crystal, space group, theory, result
Tl2CeAg2S4, C2/m, r2SCAN+rVV10, C11 79.8 GPa; C12 33.4 GPa; C13 33.1 GPa; C22 83.9 GPa; C23 34.3 GPa; C33 58.1 GPa
HfSe4V, C2/m, r2SCAN+rVV10, C11 41.9 GPa; C12 14.9 GPa; C13 29.6 GPa; C22 108 GPa; C23 27.8 GPa; C33 79.5 GPa
Ca6ON2F3, C2/m, r2SCAN, C44 7.9 GPa; C55 36.4 GPa; C66 44.6 GPa; C15 -1.5 GPa; C25 -7.3 GPa; C35 -18.1 GPa
Pu(SO4)(TeO3), P21/c, r2SCAN+rVV10, C44 40.3 GPa; C55 31.9 GPa; C66 38.2 GPa; C15 -6.2 GPa; C25 -1.1 GPa; C35 -7.0 GPa
thallium(III) selenide (Tl2Se3), C2/c, r2SCAN+rVV10, C46 2.0 GPa
As2Ni5O12, C2, r2SCAN+U, C46 4.4 GPa
CuGaGeS4, I-4, r2SCAN, C16 0.9 GPa
Li4P4O8N4H4·4H2O, P-1, r2SCAN, C44 17.7 GPa; C55 17.6 GPa; C66 30.1 GPa; C14 -1.7 GPa; C15 6.2 GPa; C16 2.5 GPa
Au2Cu2Mg2ScZr, P-4m2, r2SCAN, C11 173 GPa; C12 54.9 GPa; C13 90.6 GPa; C33 138 GPa; C44 51.5 GPa; C66 21.5 GPa
Y2NiRhGa4, Amm2, r2SCAN, C11 146 GPa; C12 110 GPa; C13 55.6 GPa; C22 180 GPa; C23 82.8 GPa; C33 132 GPa
Br2NpSe2, C2/m, r2SCAN+rVV10, C11 33.8 GPa; C12 17.2 GPa; C13 5.4 GPa; C22 42.9 GPa; C23 10.1 GPa; C33 24.2 GPa
CoF4Mg, I41md, r2SCAN+U, C11 214 GPa; C12 22.6 GPa; C13 79.7 GPa; C33 203 GPa; C44 46.6 GPa; C66 13.9 GPa
AuCa2Cu3Ga4, P-4m2, r2SCAN, C11 121 GPa; C12 40.8 GPa; C13 69.9 GPa; C33 128 GPa; C44 33.0 GPa; C66 26.0 GPa
GeO8Zr3, I-42m, r2SCAN, C11 394 GPa; C12 195 GPa; C13 118 GPa; C33 340 GPa; C44 28.3 GPa; C66 99.3 GPa
C14H12MnNO3, P-1, r2SCAN+rVV10, C45 0.7 GPa; C46 -1.3 GPa; C56 -0.3 GPa
K2O18Te4U3, P-1, r2SCAN, C44 29.8 GPa; C55 19.8 GPa; C66 25.9 GPa; C14 1.5 GPa; C15 -3.0 GPa; C16 2.9 GPa